Simulation summary

1. zinc blende magnesium sulfide: r2SCAN+D4 unit cell volume 179.7 Å³, number of atoms in the cell 8